Simulation summary

compound & space group & case & method & remark & result \\
\hline
HoB2C2 & P4/mbm & - & DFT-r2SCAN & - & Ho 5d partial density of states at the Fermi level per eV per Ho atom 0.48; B 2p partial density of states at the Fermi level per eV per B atom 0.094; C 2p partial density of states at the Fermi level per eV per C atom 0.063 \\
BaSrPd2Ga2 & P-3m1 & - & DFT-r2SCAN & - & EFG tensor eigenvalue Vzz for Ba -12.6 ×10²¹ V/m²; asymmetry parameter η of the Ba EFG tensor 0.00; modulus of the barium nuclear quadrupole coupling e²Qq/h 71.9 MHz; max. NQR freq. (Ba) 36.0 MHz; EFG tensor eigenvalue Vzz for Sr -3.89 ×10²¹ V/m²; asymmetry parameter η of the Sr EFG tensor 0.00 \\
Cs2CrF6 & Fm-3m & - & r2SCAN+U & - & μ0M 0.13 T \\
B1 CsBr & - & conduction electrons & HSE06 + SOC & - & maximum PF/τ at room temperature 2.5 ×10¹⁰ W/(m K² s); maximum PF/τ at 600 K 7.1 ×10¹⁰ W/(m K² s); maximum PF/τ at 900 K 19 ×10¹⁰ W/(m K² s) \\
β-W (100) with an orthorhombic titanium digermanide (111) overlayer & - & - & r2SCAN+rVV10 & - & work of separation W_sep 4.06 J/m2; smallest cross-interface atomic separation 2.48 Å; CPD 0.0475 eV \\
C14H14FNO2 & P-1 & - & r2SCAN + SOC & - & bandgap (r2SCAN, SOC included) 4.25 eV \\
In3Ga8Sn3 & Immm & - & DFT-r2SCAN & - & In 5s partial density of states at the Fermi level per eV per In atom 0.13; In 5p partial density of states at the Fermi level per eV per In atom 0.28; Ga 4s partial density of states at the Fermi level per eV per Ga atom 0.10; Ga 4p partial density of states at the Fermi level per eV per Ga atom 0.26; Sn 5s partial density of states at the Fermi level per eV per Sn atom 0.090; Sn 5p partial density of states at the Fermi level per eV per Sn atom 0.38 \\
LuGe2 & Cmcm & - & DFT-PBEsol & - & enthalpy of formation -0.64 eV per atom \\
Zr3TiNi2 & Fd-3m & - & DFT-r2SCAN & - & enthalpy of formation -0.25 eV per atom \\
B & Pnnm & C on B's site, site 4g at 0.15 0.23 0, in the growth that favours it most & r2SCAN with HSE06 band edges & further charges may be stable & E_f(q = +1, EF = E_VBM) 0.61 eV; E_f(q = 0, EF = E_VBM) 2.78 eV \\
Ca3Ni2Zn2As4 & P-3m1 & - & DFT-r2SCAN & - & Ca 3d partial density of states at the Fermi level per eV per Ca atom 0.15; Ni 3d partial density of states at the Fermi level per eV per Ni atom 1.11; Zn 3d partial density of states at the Fermi level per eV per Zn atom 0.004; As 4s partial density of states at the Fermi level per eV per As atom 0.008; As 4p partial density of states at the Fermi level per eV per As atom 0.29 \\
SrU2S5 & P21/c & - & DFT-r2SCAN & - & electron DOS mass mde 7.7 m_0; NC (300 K) 5.4e+20 cm^-3; spacing of the two lowest conduction bands in the spin channel of the CBM 0.00 eV; energy offset to the CBM of the other spin channel 0.84 eV; mh 7.2 m_0; mdh* 5.4 m_0 \\
Cu3In2 & P-3m1 & - & DFT-r2SCAN & - & electronic density of states near the Fermi level (within about 0.2 eV) 0.233 states/eV per atom \\
BaY2Mg2C3 & P-1 & - & DFT-r2SCAN & - & mass per unit volume 3.53 g/cm^3; energy relative to the most stable decomposition products 84 meV per atom; cohesive energy 4.81 eV per atom; Fermi-level density of states 0.40 per eV per atom \\
tetragonal copper aluminum disulfide (110) with a cubic calcium fluoride (110) overlayer & - & - & r2SCAN+rVV10 & - & work of separation W_sep 1.07 J/m2; smallest cross-interface atomic separation 1.75 Å; interface dipole -2.54 eV \\
Ru2Ni & I4/mmm & - & r2SCAN+SOC & - & calculated Eg 0.00 eV \\